Computed values

1. InGa3P2As2 in Pm: PBEsol mean atomic volume 22.6 Å³ per atom
2. CaY3Zr2N6 in C2/m: r2SCAN calculated bandgap energy 0.00 eV
3. olivine-type Mg2GeS4, 300 K: r2SCAN size of cubic forces relative to harmonic forces in per cent for classical thermal motion 17, percentage contribution of four-phonon processes to the scattering of heat-carrying phonons 5, coherences' conductivity κC as a percentage of total lattice thermal conductivity 9
4. TbRu2Si2 in I4/mmm: r2SCAN g(EF) 0.42 per eV per atom
5. TiMo3N4 in P-3m1: LDA (VWN) (remark: doubtful: the average over energy may be far from the value at the Fermi level itself, and can even change the other way) density of electronic states g(E) within roughly 0.2 eV on either side of the Fermi level 0.433 states/eV per atom
6. YHfCo2 in P4/mmm: r2SCAN ΔHf -0.26 eV per atom
7. CuHg2InS4 in Pmn2_1, In monovacancy, at the defect's most favorable μ limit: r²SCAN with HSE06 band edges formation energy in the +1 charge state with the Fermi level at the valence band maximum 2.11 eV, formation energy in the -1 charge state with the Fermi level at the valence band maximum 2.77 eV, formation energy in the -3 charge state with the Fermi level at the valence band maximum 3.98 eV
8. Y2Pd3AgAl4 in P-4m2: r2SCAN (remark: metallic, and in good metals electrons carry most of the heat) Pugh's ratio B/G 6.77, longitudinal sound velocity 4.55 km/s, transverse wave speed cT 1.60 km/s, average sound velocity 1.82 km/s, Debye temp. 204 K, minimum lattice thermal conductivity κ_min 0.61 W/mK